Q: What does hybrid DFT (HSE06) give for interstitial H (H<sub>i</sub>) in rhombohedral Li<sub>8</sub>TaNb<sub>7</sub>O<sub>24</sub> (R3, No. 146)?
A: The zero phonon line (hole capture at charge 0) is 4.34 eV, the relaxation energy (hole capture at charge 0) is 0.83 eV, the mean phonon energy (hole capture at charge 0) is 90 meV, the lower bound on the Huang Rhys factor (hole capture at charge 0) is 9.2, the classical barrier to nonradiative capture (hole capture at charge 0) is 3.73 eV and the emission peak if radiative (hole capture at charge 0) is 3.51 eV.

Task: estimate the DFT (r2SCAN) result for orthorhombic TaVB<sub>3</sub> (Cmcm, No. 63).
Answer: density 9.52 g/cm³, energy above competing phases 59 meV/atom, cohesive energy 7.01 eV/atom and states at Fermi level 0.38 per eV per atom

Task: estimate the rev-vdW-DF2 result for trigonal Pt<sub>7</sub>Te<sub>2</sub>Se<sub>6</sub> (P-3m1, No. 164).
Answer: magnetic moment 0.0 μB per atom

Task: estimate the DFT (r2SCAN) result for orthorhombic La<sub>3</sub>Cu<sub>2</sub>Ga<sub>9</sub> (Immm, No. 71).
Answer: mean Bader basin volume (La) 22.2 Å³, mean Bader basin volume (Cu) 16.3 Å³ and mean Bader basin volume (Ga) 19.5 Å³

Q: What does hybrid DFT (HSE06) give for orthorhombic Ca<sub>2</sub>MgAsP (Cmc2<sub>1</sub>, No. 36)?
A: The theoretical least direct gap is 2.26 eV and the theoretical band gap with spin-orbit coupling is 1.93 eV.

Q: What does r2SCAN+rVV10 give for trigonal La<sub>4</sub>P<sub>2</sub>Cl<sub>3</sub> (P-3m1, No. 164)?
A: The width of hyperbolic range is 0.20 eV and the mean interband ε2 from 800 to 2500 nm is 12.

Task: estimate the DFT (r2SCAN) result for monoclinic Mg<sub>4</sub>PdAu<sub>5</sub> (C2/m, No. 12).
Answer: states at the Fermi level per eV per atom of its element (Pd 4d) 0.21 and states at the Fermi level per eV per atom of its element (Au 5d) 0.058

Task: estimate the DFT (r2SCAN) result for a (0 1 1)-oriented surface of orthorhombic YSc<sub>2</sub>Zn (Immm, No. 71) (outermost layer half a plane of Y, subsurface Sc).
Answer: work function 3.2 eV

Q: What does r2SCANh give for pyrochlore Y<sub>2</sub>Mo<sub>2</sub>O<sub>7</sub>?
A: The theoretical band gap is 0.5 eV.

Q: What does DFT (r2SCAN) give for cubic perovskite KPaO<sub>3</sub>?
A: The density is 6.39 g/cm³, the energy above competing phases is -63 meV/atom and the cohesive energy is 6.52 eV/atom.

Task: estimate the DFT (r2SCAN) result for a (11-20)-oriented surface of hexagonal La<sub>3</sub>AgSiS<sub>7</sub> (P6<sub>3</sub>, No. 173) (outermost layer La, subsurface S, La and 2 S, from the bulk band edges).
Answer: surface ionization energy 4.4 eV

Q: What does r2SCAN+SOC give for tetragonal Cr<sub>2</sub>CoB<sub>2</sub> (P4/mbm, No. 127)?
A: The orbital moments (spins along c, Co) is 0.047 μB and the orbital moments (spins along a, Co) is 0.051 μB.